DFT results

Crystal	Space group	Theory	Remark	Result
germanium disulphide	P2₁/c	HSE06+D3	-	magnetic moment per formula unit 0.00 μB
Fe₃B₂	P4/mbm	DFT-r2SCAN	-	net moment m per formula unit 7.23 μ_B
cubic perovskite potassium trifluoromanganate	-	r2SCAN+U	-	total magnetic moment per formula unit 0.00 μB
ZnMnSe₂	P4̄m2	r2SCAN+SOC	-	magnetic moment per formula unit 0.00 μB
Pd₄CsSe₂Cl₄	P4̄2m	DFT-r2SCAN	-	net moment m per formula unit 0.00 μ_B
Ni₉U₂Y	R3̄m	DFT-r2SCAN	-	net magnetic moment 0.00 μB per formula unit
InAl₂GaCo₃	C2/m	AM05	another spin order may be lower	net moment 0.83 μB/formula unit
CuSrO₆I	P312	DFT-PBEsol	doubtful: two programs disagree under PBEsol; other calculations of this phase find no net moment	magnetic moment 2.00 μB per formula unit
Cu₃Cs₄F₁₀	C2	DFT-r2SCAN	-	magnetic moment 3.00 μB per formula unit
Co2FePtNi2	P4mm	PBEsol+SOC	another spin order may be lower	magnetic moment per formula unit 7.72 μB
TiZr₃N₄	Cmmm	DFT-r2SCAN	-	net moment per formula unit 0.00 μB
Pt₃La₂Si	Pmm2	DFT-r2SCAN	-	magnetic moment 0.00 μB/formula unit
Mg₅SrN₄	P3̄m1	DFT-r2SCAN	-	magnetic moment 0.00 μB per formula unit
In₇Ge₃	P2/m	DFT-r2SCAN	-	net magnetic moment 0.00 μB per formula unit
Au₂CdF₈	P422	DFT-r2SCAN	-	total magnetic moment 0.00 μB per formula unit
Co2Cu2Al	I4/mmm	DFT-r2SCAN	doubtful: it relaxed to a cell whose proportions differ from the given one's by over 8%; another spin order may be lower	net magnetic moment 3.05 μB per formula unit
Ga₄Pt₃K	P4/mmm	DFT-r2SCAN	-	magnetic moment per formula unit 0.00 μB
Pr₃BePTe₄	P4̄3m	DFT-PBEsol	another spin order may be lower	total magnetic moment per formula unit 6.00 μB
Li2MoOF5	Cm	DFT-r2SCAN	-	total magnetic moment per formula unit 1.00 μB
CrNbN₂	P4/mmm	revTPSS	another spin order may be lower	magnetic moment per formula unit 2.28 μB
ReSc₃C₄	Immm	r2SCAN+rVV10	-	magnetic moment 0.00 μB per formula unit
Fe₂Mn₄Si₃	Amm2	DFT-r2SCAN	-	magnetic moment 16.21 μB/formula unit
RbW2O4F5	P2/c	HSE06+D3	-	magnetic moment 0.00 μB per formula unit
AuLaO₂	P6₃/mmc	DFT-r2SCAN	-	total spin moment 0.00 μB/formula unit
Ga₅CaSi₃	Pm	DFT-r2SCAN	-	total spin moment 0.00 μB per formula unit
BiSn₁₂Zn₁₂As₆P₁₇	P1	r2SCANh	-	total magnetic moment 0.00 μB per formula unit
Ni₃Ti₂ZrAs	Pmm2	DFT-r2SCAN	the magnetic order is undecided	total magnetic moment 0.16 μB per formula unit
CuPd₁₄Mg	Amm2	DFT-r2SCAN	-	total magnetic moment 3.94 μB per formula unit
CoNi	Fddd	DFT-PBEsol	doubtful: it relaxed to a cell whose proportions differ from the given one's by over 8%; another spin order may be lower	net magnetic moment 2.30 μB/formula unit
ZnRuFeBa₃O₉	P3m1	DFT-PBEsol	not the ground state	total spin moment 5.79 μB per formula unit
Cr2ZrTiN4	Pmm2	DFT (LDA)	another spin order may be lower	total magnetic moment 4.13 μB per formula unit
Hf₂NbS₆H	Cm	r2SCAN+D4	-	net moment 0.00 μB/formula unit